HfNi2Si2 (I4/mmm) / r2SCAN / cell volume V 133.5 Å³ / number of atoms in the cell 10
BaSr2Mg (P4mm, #99) / OFR2 / cell volume V 189.2 Å³ / number of formula units Z 1
Fe (Fm-3m) / r2SCAN (remark: doubtful) / cell volume V (4 atoms) 39.74 Å³
A-site-ordered perovskite CeCu3Cr4O12 / r²SCAN+U / cell volume V 389.6 Å³ / number of atoms in the cell 40
Si24PoSe47 (P1, #1) / rev-vdW-DF2 / cell volume V 2017 Å³ / number of atoms in the cell 72 / volume per atom 28.01 Å³
Y6P3TeS2 (C2/m, #12) / HSE06 / cell volume V 556.0 Å³ / number of atoms in the cell 24 / volume per atom 23.17 Å³
Al2Se3 (P21/m, #11) / r²SCAN+rVV10 / cell volume V (Z = 4) 523.6 Å³
Cs2CoO2 (C2/c, #15) / r2SCAN / cell volume V (20 atoms) 484.2 Å³
Hg3Zn2S5 (I-4m2, #119) / PBEsol / cell volume V 455.9 Å³ / number of formula units Z 2
Rb2KMnF6 (I4/m, #87) / r²SCAN+U / cell volume V (20 atoms) 345.4 Å³
SrMg2Pt (Cmcm, #63) / r²SCAN+rVV10 / cell volume V (16 atoms) 393.0 Å³ / volume per atom 24.56 Å³
Ru2NiAl4 (R-3m, #166) / r2SCAN / cell volume V (hexagonal axes, 21 atoms) 297.5 Å³
Sr7CaIr2O12 (R32, #155) / r2SCAN / cell volume V (hexagonal axes) 960.3 Å³ / number of formula units Z 3
ZrTiGe4O12 (C2) / MACE-MPA-0 (machine-learned potential) / cell volume V 507.4 Å³ / number of formula units Z 2
Al(SCN)Cl2 (Pmc21, #26) / r²SCAN+rVV10 / cell volume V (12 atoms) 226.2 Å³
AgGa3Cr8Se16 (P-4m2, #115) / r2SCAN / cell volume V (Z = 1) 604.0 Å³ / volume per atom 21.57 Å³
Cs2KMoBr4Cl2 (I4/mmm, #139) / PBEsol / cell volume V 679.3 Å³ / number of atoms in the cell 20 / volume per atom 33.97 Å³
CsCl-type TlI (Pm-3m) / LDA / cell volume V (Z = 1) 66.80 Å³
BaAl2Ti2O8 (P-3, #147) / r2SCAN / cell volume V 212.6 Å³ / number of atoms in the cell 13
Al2BNAs2 (Cm) / PET-OMAD-S (machine-learned potential) / cell volume V (Z = 2) 181.6 Å³
K2Mo3O10 (C2/c) / r²SCAN+rVV10 / cell volume V 940.2 Å³ / number of atoms in the cell 60
Ag3BiAl4O12 (Im-3) / r2SCAN / cell volume V (Z = 2) 395.2 Å³ / volume per atom 9.880 Å³
Mn2AsTe (P-6m2, #187) / r2SCAN / cell volume V (4 atoms) 83.40 Å³
SnPt2Se6 (P-3m1, #164) / r²SCAN+D3(BJ) / cell volume V 204.8 Å³ / number of atoms in the cell 9
GeSn2S3Se3 (Cm, #8) / rev-vdW-DF2 / cell volume V 423.4 Å³ / number of formula units Z 2
PbPtI6 (C2/c) / r²SCAN+rVV10 / cell volume V 1203 Å³ / number of atoms in the cell 32
FeRhIrGe (I-4m2, #119) / r2SCAN / cell volume V 109.0 Å³ / number of atoms in the cell 8
ZrNbRuC (P-6m2, #187) / r²SCAN-L / cell volume V 117.9 Å³ / number of atoms in the cell 8
Ir4ZnAl3 (R-3m, #166) / r2SCAN / cell volume V (hexagonal axes) 321.6 Å³ / number of formula units Z 3
Cs2PdI2Cl2 (Cmce, #64) / r²SCAN+rVV10 / cell volume V (Z = 4) 1036 Å³
AgAu3Ga4O8 (R-3m, #166) / HSE06 / cell volume V (hexagonal axes) 578.4 Å³ / number of atoms in the cell 48 / volume per atom 12.05 Å³
SnGeSi2O8 (Immm, #71) / PET-OMAD-S (machine-learned potential) / cell volume V 223.1 Å³ / number of formula units Z 2